LiNi4Sb (F-43m, #216)
functional: PBEsol+DMFT
largest persistent d-electron local moment in the paramagnet: 0.144 μB
maximum instantaneous local moment of a d shell: 0.998 μB
quasiparticle mass renormalization: 1.673

ZrNb3C3 (R3m, #160)
functional: DFT (PBEsol)
min. optical phonon freq. at Γ (imag. as negative): 72.02 1/cm

RhIn6Bi2 (P-62m, #189)
functional: r²SCAN+rVV10
mean imaginary dielectric constant ε₂ due to interband transitions at wavelengths of 800 to 2500 nm: 65

Y6Rh5Zn (Immm, #71)
functional: r2SCAN meta-GGA
cell volume per atom: 20.3 Å³/atom

beta-PbO (Pbcm), Re substituting for Pb, 1 in 16
functional: rMS-RPBEl
total spin moment m_s of the cell: 0.948 μB
largest local spin magnetic moment μ_spin: 0.138 μB

A15 V3Pd (Pm-3n)
functional: r²SCAN-L
D(E) averaged from about 0.4 eV below to about 0.4 eV above E_F: 1.346 states/eV per atom

In3AlSb4 (I-42m, #121), In monovacancy, site 2a at 0 0 0
functional: r²SCAN+rVV10 with HSE06 band edges
zero-phonon line for hole capture in charge state 0: 0.67 eV
Franck–Condon shift for hole capture at charge 0: 0.31 eV
mean energy of the phonons coupled to hole capture by a centre of charge 0: 10 meV
S (Huang–Rhys, lower bound) for h⁺ capture at q = 0: 32.9
classical barrier ΔE_b for non-radiative hole capture in the 0 charge state: 0.10 eV
peak emission energy E_em for hole capture at charge 0 (if radiative): 0.35 eV

Yb3TlN (Pm-3m)
functional: r2SCAN meta-GGA
ε_2 at 0.5 eV excluding the intraband (Drude) term: 45
ε_2 at 0.75 eV excluding the intraband (Drude) term: 20
ε_2 at 1 eV excluding the intraband (Drude) term: 9.1
ε_2 at 1.25 eV excluding the intraband (Drude) term: 6.4
ε_2 at 1.5 eV excluding the intraband (Drude) term: 6.9
ε_2 at 2 eV excluding the intraband (Drude) term: 8.8

LiBa3Ru2O9 (Cmcm, #63), (110)-oriented surface, Li0.5Ba (out of Li2Ba2) termination above O and, on the other side, Li1.5Ba (out of Li2Ba2) termination above O
functional: r2SCAN meta-GGA
surface energy averaged over both terminations: 0.67 J/m2
isotropic part of the mean tensile surface stress: 0.4 N/m

Y2CuAl (P4/mmm, #123)
functional: r2SCAN meta-GGA
Y 4d PDOS at E_F (states/eV/Y atom): 0.91
Cu 3d PDOS at E_F (states/eV/Cu atom): 0.13
Al 3p PDOS at E_F (states/eV/Al atom): 0.36

ScRhGa5 (P4/mmm, #123)
functional: r2SCAN meta-GGA
remark: metallic, and in good metals electrons carry most of the heat
electronic thermal conductivity LσT at 300 K (Wiedemann–Franz): 44 W m⁻¹ K⁻¹
Pugh ratio (K/G): 2.13
longitudinal elastic wave velocity (v_l): 4.91 km/s
speed of sound (transverse waves): 2.64 km/s
Debye sound velocity v_D: 2.94 km/s
Debye temperature θ_D: 342 K
κ_min: 0.86 W m⁻¹ K⁻¹

Ba2CdSi2O7 (P-421m, #113)
functional: r²SCAN + SOC
spin splitting of the valence band: 0.00 meV
CB spin splitting: 0.00 meV

Ga2AlP2As (Pmm2, #25), neutral O interstitial defect, 24-atom cell
functional: DFT (PBEsol)
maximum host-atom displacement: 0.417 Å

Nb12ZnAl3 (Pmmm, #47)
functional: r2SCAN meta-GGA
ε_2 at 0.5 eV excluding the intraband (Drude) term: 135
ε_2 at 0.75 eV excluding the intraband (Drude) term: 58
ε_2 at 1 eV excluding the intraband (Drude) term: 32
ε_2 at 1.25 eV excluding the intraband (Drude) term: 31
ε_2 at 1.5 eV excluding the intraband (Drude) term: 32
ε_2 at 2 eV excluding the intraband (Drude) term: 27

LaBiSc2O6 (Imm2, #44)
functional: SCAN
conduction-band effective mass: 0.73 m₀

RbAgPuSe2S (P21/m, #11)
functional: HSE06 hybrid DFT
calculated band-gap energy: 0.58 eV

LaPd4CuGa2 (R-3m, #166)
functional: r2SCAN meta-GGA
bulk modulus K: 116 GPa

Tb3Cu3Sb4 (I-43d, #220), Cu interstitial
functional: r²SCAN with HSE06 band edges
remark: 4f levels left out
(0/1+) level relative to the valence band maximum: 0.57 eV
(0/1+) level's depth below the conduction band minimum: 0.01 eV

Al4(P2S6)3 (C2, #5)
functional: r²SCAN+rVV10
lattice contribution to the thermal conductivity along a at 300 K (Boltzmann transport, r2SCAN functional): 7.91 W m⁻¹ K⁻¹
BTE-calculated b-direction phonon thermal conductivity κ_ph at 300 K in r2SCAN: 7.92 W m⁻¹ K⁻¹
c-axis phonon thermal conductivity κ_ph at T = 300 K (Boltzmann transport equation, r²SCAN meta-GGA): 2.46 W m⁻¹ K⁻¹
phonon mean free path at 50% cumulative lattice thermal conductivity at 300 K (BTE, r2SCAN): 78.6 nm
average LTC at 300 K excluding isotope scattering, from r2SCAN Boltzmann transport calculations: 5.95 W m⁻¹ K⁻¹
τ_4ph⁻¹/τ_tot⁻¹ for heat-carrying modes (r2SCAN-BTE, T = 300 K): 4.0 %

K2SrNb6F18 (R-3)
functional: HSE06 hybrid DFT
calculated minimum vertical gap between the valence and conduction bands: 2.22 eV
calculated energy gap including spin-orbit interaction: 2.21 eV

KHg2CoO4 (I222)
functional: r²SCAN+U shifted to the HSE06 gap
refractive index along the a axis at 589 nm: 2.60
n (E ∥ b, λ = 589 nm): 2.26
refractive index along the c axis at 589 nm: 2.15

Sr2Rh4InAs3 (P-4m2, #115)
functional: r2SCAN meta-GGA
In quadrupolar coupling magnitude: 179 MHz
maximum indium nuclear quadrupole resonance (NQR) frequency: 29.8 MHz

Rb2PdCl4 (rubidium tetrachloropalladate(II)) (P4/mmm, #123)
functional: r²SCAN+rVV10
effective hole mass parallel to the ab plane: 31 m₀
effective hole mass along the crystallographic c axis: 2.3 m₀

BaPd(IO3)4 (P1, #1), hole transport
functional: r²SCAN + SOC
remark: The holes are so heavy that they may hop rather than move in bands, which the calculation assumes
Seebeck coefficient S at T = 300 K and doping concentration 1e+18 cm⁻³: 762 uV/K
Seebeck coefficient S at T = 300 K and doping concentration 1e+19 cm⁻³: 563 uV/K
Seebeck coefficient S at T = 300 K and doping concentration 1e+20 cm⁻³: 365 uV/K
Seebeck coefficient S at T = 300 K and doping concentration 1e+21 cm⁻³: 167 uV/K

huntite-type lanthanum ferroborate
functional: HSE06 hybrid DFT
maximum absolute local magnetic moment on Fe (atomic-sphere integration): 4.07 μB

HfAgGa (P-6m2, #187)
functional: DFT (PBEsol)
min. optical phonon freq. at Γ (imag. as negative): 85.02 1/cm

LaBiO4 (C2/c)
functional: DFT (PBEsol)
min. optical phonon freq. at Γ (imag. as negative): 91.67 1/cm

MgCdZn2Te4 (Amm2, #38)
functional: r2SCAN meta-GGA
formation energy per atom: -0.63 eV/atom

CuMg14AlO16 (P4/mmm, #123)
functional: r2SCAN meta-GGA
upper limit of the phonon spectrum: 733 1/cm
maximum longitudinal phonon frequency at the Gamma point: 733 1/cm
phonon band center: 389 1/cm
Debye temperature from the mean phonon frequency: 746 K
largest gap in the phonon spectrum: 0 1/cm
phonon zero-point energy E_ZP: 72.3 meV atom⁻¹

YAg(110) (Pm-3m)/carbon(110) (Fd-3m) interface
functional: r²SCAN+rVV10
closest atomic contact across the interface: 2.33 Å

Ca5Pd6Ge6 (Im-3m)
functional: r2SCAN meta-GGA
n(Pd 4d) per atom summed over filled states: 9.4
centroid of the occupied Pd 4d PDOS (E_F = 0): -3.44 eV
n(Ge 4s) per atom summed over filled states: 1.5
centroid of the occupied Ge 4s PDOS (E_F = 0): -8.67 eV
n(Ge 4p) per atom summed over filled states: 3.3
centroid of the occupied Ge 4p PDOS (E_F = 0): -2.87 eV

Tl3YU2Te6 (C2/m, #12)
functional: r²SCAN+rVV10 shifted to the HSE06 gap
index of refraction at 589 nm along a principal axis tilted 37° from b: 2.69
refractive index n at 38° from [100] (λ = 589 nm): 2.92
refractive index (589 nm, nearly ⊥ ab plane): 3.27